Simulation summary

When Hf₂VPd (P4/mmm) is calculated with r2SCAN meta-GGA, the net magnetic moment μ is 0.0 μ_B/atom.